BaSe11O23 [Pm] | r2SCAN+rVV10 | total spin moment: 0.00 μB/formula unit
MgSn2O5 [Cmcm] | HSE | total spin moment: 0.00 μB/formula unit
Dy2O2IBr [P4mm] | rev-vdW-DF2 (remark: 4f moments left out) | total spin moment: 0.00 μB/formula unit
NiCo3Al2 [P4/mmm] | LDA (remark: another spin order may be lower) | total spin moment: 2.19 μB/formula unit
Fe4Pt5 [I4/mmm] | r2SCAN+rVV10 | total spin moment: 14.97 μB/formula unit
HgCoAlO4 [Imma] | PBE+U | total spin moment: 0.00 μB/formula unit
LuY2CuO6 [P2/c] | r²SCAN | total spin moment: 0.00 μB/formula unit
FeRu2Al [R-3m] | LDA | total spin moment: 0.00 μB/formula unit
Sr2TiWO6 [P-1] | r2SCAN+U | total spin moment: 0.00 μB/formula unit
SrEu4Mg [P4/mmm] | HSE (remark: another spin order may be lower) | total spin moment: 30.20 μB/formula unit
FePt3 [P4/mmm] | GGA-PBEsol | total spin moment: 0.00 μB/formula unit
YSI [Pmmn] | HSE06+D3 | total spin moment: 0.00 μB/formula unit
NbCrSi [P-62m] | r²SCAN | total spin moment: 2.2 μB/formula unit
NaSc2PS2 [R-3m] | r2SCAN+rVV10 | total spin moment: 0.00 μB/formula unit
TiInF6 [R-3m] | GGA-PBEsol (remark: doubtful) | total spin moment: 0.49 μB/formula unit
Ba2BiInS5 [Cmc21] | r2SCAN+rVV10 | total spin moment: 0.00 μB/formula unit